{"formula": "hexagonal CsZnSbS₃O₁₂", "sg": "P6₃, hexagonal", "xc": "DFT (r2SCAN)", "highest longitudinal piezoelectric stress constant [C/m2]": 1.03, "maximum e31,f [C/m2]": 0.53, "maximum piezoelectric energy-harvesting FOM (e31,f)²/(ε_0ε_r) [GPa]": 2.6}